Simulation summary

When Zn3MoN4 (space group Pmn21) is calculated with r2SCAN, the largest squared electromechanical coupling factor for thickness-shear vibration is 1.6 %, the highest e31,f under substrate clamping is 0.59 C/m2 and the max. energy harvesting FoM is 2.5 GPa.
When Ag2MgSiS4 (space group I-42m) is calculated with r2SCAN, the largest squared electromechanical coupling factor for thickness-shear vibration is 5.6 %, the highest e31,f under substrate clamping is 0.37 C/m2 and the max. energy harvesting FoM is 1.9 GPa.
When Li2SrSnS4 (space group I-42m) is calculated with r2SCAN, the largest squared electromechanical coupling factor for thickness-shear vibration is 7.6 %, the highest e31,f under substrate clamping is 0.62 C/m2 and the max. energy harvesting FoM is 4.0 GPa.
When SrMgSi2P4 (space group I-4) is calculated with r2SCAN, the largest squared electromechanical coupling factor for thickness-shear vibration is 13.3 %, the highest e31,f under substrate clamping is 1.37 C/m2 and the max. energy harvesting FoM is 12.8 GPa.
We ran r2SCAN on MgCd3O4 (space group P-43m) and found that its largest squared electromechanical coupling factor for thickness-shear vibration is 19.3 %, its highest e31,f under substrate clamping is 1.04 C/m2 and its max. energy harvesting FoM is 12.1 GPa.
We ran r2SCAN on AlSiP (space group R3m) and found that its largest squared electromechanical coupling factor for thickness-shear vibration is 0.0 %, its highest e31,f under substrate clamping is 0.04 C/m2 and its max. energy harvesting FoM is 0 GPa.
We ran r2SCAN on wurtzite BP (space group P63mc) and found that its largest squared electromechanical coupling factor for thickness-shear vibration is 0.2 %, its highest e31,f under substrate clamping is 0.19 C/m2 and its max. energy harvesting FoM is 0.5 GPa.